First-principles data

[MACE-MPA-0 (machine-learned potential)] W₅Ge₃ [I4/mcm]: unit cell volume (32 atoms) = 477.3 Å³, volume per atom = 14.91 Å³
[DFT (r2SCAN)] Sc₃WMn₈ [P1]: unit cell volume = 190.1 Å³, number of atoms in the cell = 12, volume per atom = 15.84 Å³
[HSE06+D3] BiInTeSe₂ [P6₃mc]: unit cell volume = 272.8 Å³, number of atoms in the cell = 10
[PW91] ScNiZn₂ [Fm3̄m]: unit cell volume = 236.3 Å³, number of atoms in the cell = 16
[r2SCAN+rVV10] Ca2SeI2 [R-3m]: unit cell volume (hexagonal axes, Z = 3) = 506.4 Å³
[DFT (r2SCAN)] LaCuSe₂ [C2/m]: unit cell volume = 415.3 Å³, number of formula units Z = 4
[hybrid DFT (HSE06)] In₃SbSeS [Cmcm]: unit cell volume (24 atoms) = 607.1 Å³
[DFT (r2SCAN)] VRe₃C [P6₃/mmc]: unit cell volume (20 atoms) = 250.4 Å³
[BEEF-vdW] IrRh₅Al₈ [P2/m]: unit cell volume (Z = 1) = 210.9 Å³, volume per atom = 15.07 Å³
[DFT (r2SCAN)] Sc₂ZrAu₃ [P2/m]: unit cell volume = 117.0 Å³, number of formula units Z = 1, volume per atom = 19.50 Å³
[BLYP] Ni₃TeO₆ [R3]: unit cell volume (hexagonal axes, 30 atoms) = 332.4 Å³, volume per atom = 11.08 Å³
[DFT (r2SCAN)] NaMn₂AsS [I4mm]: unit cell volume = 214.8 Å³, number of formula units Z = 2